r2SCAN meta-GGA run on Rb2YPuO6 (Fm-3m) finished: root-mean-square displacement of Rb along one axis at 0 K = 0.044 angstrom, root-mean-square displacement of Y along one axis at 0 K = 0.035 angstrom, root-mean-square displacement of Pu along one axis at 0 K = 0.024 angstrom, root-mean-square displacement of O along one axis at 0 K = 0.062 angstrom
r2SCAN meta-GGA run on Na3RhPu3S8 (R-3m) finished: N(EF) including spin-orbit coupling = 0.59 per eV per atom
r2SCAN meta-GGA run on double perovskite MgLa2GeO6, carbon replacing oxygen, 16.7% C doping finished: total spin moment ms of the cell = 2 Bohr magnetons, highest spin moment of any atom = 1.054 Bohr magnetons
r2SCAN meta-GGA run on ZnSbAsO6 (P-31c) finished: elastic tensor component C11 = 341 GPa, elastic tensor component C12 = 162 GPa, elastic tensor component C13 = 74.0 GPa, elastic tensor component C33 = 189 GPa, elastic tensor component C44 = 44.9 GPa, elastic tensor component C15 = -12.9 GPa
r²SCAN+rVV10 run on InAl2N3 (Cmc21) finished: formation enthalpy = -1.2 eV atom⁻¹
r2SCAN meta-GGA run on K2CaCu2Ge2Se6 (C2) finished: formation enthalpy = -0.9 eV atom⁻¹
HSE06 hybrid DFT run on Rb2Rh(CO3)2 (C2/m) finished: size of the largest magnetic moment inside any rhodium atomic sphere = 0.64 Bohr magnetons
r²SCAN+rVV10 run on K2LaPuS4 (P2/m) finished: conduction-band density-of-states effective mass = 7.0 m_e, conduction band effective density of states Nc at 300 K = 4.6e+20 per cm³, CB1–CB2 separation within the CBM spin channel = 0.15 eV, opposite-spin CB edge relative to the overall CB minimum = 0.77 eV, effective mass (holes) = 4.0 m_e, hole density-of-states effective mass = 4.1 m_e